Simulation summary

- tetragonal GdNi<sub>2</sub>Sn<sub>2</sub> (space group P4/nmm, No. 129): DFT-r2SCAN net moment 0.00 μB/formula unit
- orthorhombic Ti<sub>2</sub>TaPd<sub>3</sub> (space group Cmmm, No. 65): DFT-r2SCAN total magnetic moment 0.00 μB per formula unit
- rhombohedral OsSeS (space group R3, No. 146): DFT-r2SCAN magnetic moment 0.00 μB per formula unit
- monoclinic NiGa<sub>2</sub>S<sub>4</sub> (nickel thiogallate) (space group C2/m, No. 12): DFT-HSE06 magnetic moment per formula unit 0.00 μB
- triclinic Hg<sub>5</sub>O<sub>2</sub> (space group P-1, No. 2): rVV10 total spin moment 0.00 μB per formula unit
- YMn2O6 (space group P-31m): PBEsol+SOC magnetic moment per formula unit 5.00 μB
- Ba2UF8 (space group I4/mmm): r2SCAN+U magnetic moment 2.00 μB per formula unit
- cubic Mg<sub>3</sub>Ag (space group Pm-3n, No. 223): DFT-r2SCAN magnetic moment per formula unit 0.00 μB
- 2H-CuCoO<sub>2</sub>: r2SCAN+U net magnetic moment 0.00 μB per formula unit
- 5H-BaCrO<sub>3</sub>: OFR2 (remark: not the ground state) total magnetic moment 2.0 μB per formula unit
- ZrV2O7 (space group Pa-3): DFT-HSE06 M<sub>tot</sub> 0.00 μB per formula unit
- cubic NbNi<sub>4</sub>Cu<sub>4</sub>InGa<sub>6</sub> (space group P-43m, No. 215): r2SCAN+rVV10 total magnetic moment per formula unit 0.00 μ_B